Calculated properties

With r2SCAN, we obtain for TbAlSi<sub>2</sub> in P-3m1, No. 164 a density of 5.11 g cm⁻³, an energy relative to the most stable decomposition products of 14 meV atom⁻¹ and a DOS at the Fermi level of 0.25 per eV per atom. With r2SCAN, we obtain for Ba2ReO3N in Cmcm a density of 8.07 g cm⁻³, an energy relative to the most stable decomposition products of -12 meV atom⁻¹, a cohesive energy E<sub>c</sub> of 5.73 eV atom⁻¹ and a DOS at the Fermi level of 0.32 per eV per atom. Calculations on Nb<sub>2</sub>V<sub>3</sub>W<sub>6</sub> in C2/m, No. 12 with r2SCAN yield a density of 14 g cm⁻³. Calculations on Ca2HfNbN4 in P2/m with r2SCAN yield a density of 6.766 g cm⁻³, a mean distance to the closest neighbouring atom of 2.253 Å, an a-axis length of 5.588 Å, a b-axis lattice constant of 3.223 Å, a lattice constant c of 5.856 Å and a lattice parameter β (conventional cell) of 108.4 °. Calculations on Ag<sub>12</sub>Sn<sub>2</sub>BiSb in I4/mmm, No. 139 with r2SCAN yield a density of 9.992 g cm⁻³, a mean distance to the closest neighbouring atom of 2.969 Å, an a-axis length of 6.084 Å, a lattice constant c of 16.72 Å, an average bond length from Sb to its 12 closest atoms of 3.023 Å and an average bond length from Bi to its 12 closest atoms of 3.054 Å. Calculations on Sr<sub>2</sub>La<sub>2</sub>PtZnPb<sub>2</sub> in P-4m2, No. 115 with r2SCAN yield a density of 7.83 g cm⁻³, an energy relative to the most stable decomposition products of 200 meV atom⁻¹, a cohesive energy E<sub>c</sub> of 3.67 eV atom⁻¹ and a DOS at the Fermi level of 0.21 per eV per atom. Calculations on NiMnFeO<sub>4</sub> in Imma, No. 74 with r2SCAN+U yield a density of 5.32 g cm⁻³. Calculations on Mg<sub>5</sub>N<sub>2</sub>Te<sub>2</sub> in Pbam, No. 55 with r2SCAN+rVV10 yield a density of 4.17 g cm⁻³, an energy relative to the most stable decomposition products of 87 meV atom⁻¹ and a cohesive energy E<sub>c</sub> of 3.54 eV atom⁻¹. With r2SCAN, we obtain for MoGeSi in P4/nmm, No. 129 a density of 7.66 g cm⁻³, a cohesive energy E<sub>c</sub> of 4.99 eV atom⁻¹ and a DOS at the Fermi level of 0.08 per eV per atom. Calculations on a-HfLaSiO<sub>x</sub>N<sub>y</sub> (Hf:La:Si = 76:16:8, O:N = 56:44) with r2SCAN+rVV10 (remark: a learned potential made the glass) yield a density of 8.64 g cm⁻³. With r2SCAN+rVV10, we obtain for V<sub>3</sub>Te<sub>4</sub>Se<sub>2</sub> in C2/m, No. 12 a density of 6.20 g cm⁻³. Calculations on Heusler LiPd<sub>2</sub>Ga with r2SCAN yield a density of 8.90 g cm⁻³, an energy relative to the most stable decomposition products of -56 meV atom⁻¹, a cohesive energy E<sub>c</sub> of 3.85 eV atom⁻¹ and a DOS at the Fermi level of 0.44 per eV per atom. With r2SCAN+rVV10, we obtain for amorphous Ge28Se39S33 (remark: a learned potential made the glass) a density of 3.43 g cm⁻³. Calculations on Ni<sub>3</sub>Si<sub>4</sub> in C2/m, No. 12 with r2SCAN yield a density of 5.48 g cm⁻³, an energy relative to the most stable decomposition products of 60 meV atom⁻¹, a cohesive energy E<sub>c</sub> of 5.02 eV atom⁻¹ and a DOS at the Fermi level of 0.32 per eV per atom. With r2SCAN+U, we obtain for Ca2NiOsO6 in P21/c a density of 6.22 g cm⁻³. Calculations on Y<sub>2</sub>Au<sub>2</sub>In in P4/mbm, No. 127 with r2SCAN yield a density of 9.74 g cm⁻³, an energy relative to the most stable decomposition products of -9 meV atom⁻¹, a cohesive energy E<sub>c</sub> of 4.41 eV atom⁻¹ and a DOS at the Fermi level of 0.63 per eV per atom.